Simulation summary

DFT (PBEsol) predicts that delta-TiCu in P4/mmm has a density of states within about 0.4 eV of the Fermi level of 1.132 states/eV per atom and a highest zone-centre vibration of the computed cell of 296.4 cm⁻¹.
DFT (PBEsol) gives La2Zn17 in R-3m a density of states within about 0.4 eV of the Fermi level of 0.269 states/eV per atom.
HSE06 hybrid DFT predicts that the Nᵢ (q = 0) defect in LaPd₄P₂ in No. 136 (28 atoms/cell) has a density of states within about 0.4 eV of the Fermi level of 0.416 states/eV per atom.
rev-vdW-DF2 gives Pd₂AuCu₂ in No. 12 a density of states within about 0.4 eV of the Fermi level of 0.489 states/eV per atom.